Calculated properties

Mg2Sc6N (No. 225) | isotropic Eliashberg theory in r2SCAN | superconducting Tc within the isotropic approximation to Eliashberg theory: 0.0 K
Mg2HfB6 (P6/mmm), spin-orbit: if heavy | Eliashberg theory (on r2SCAN's linear response, with PBEsol's spin-orbit correction) | superconducting Tc within the isotropic approximation to Eliashberg theory: 1.5 K | anisotropic Migdal–Eliashberg critical temperature Tc (r²SCAN, SOC-corrected where applicable): 41.8 K | electron-phonon coupling constant λ: 0.43 | logarithmic average phonon frequency ω_log in r2SCAN, including any spin-orbit correction: 52.3 meV | r2SCAN electronic specific heat coefficient γ, including any spin-orbit correction: 5.49 mJ/(mol K²) | intrinsic London penetration depth from r²SCAN, with any correction for spin-orbit coupling: 46 nm
Sc2TiN3 (C2/m), spin-orbit: if heavy | isotropic Eliashberg theory in r2SCAN | superconducting Tc within the isotropic approximation to Eliashberg theory: 0.3 K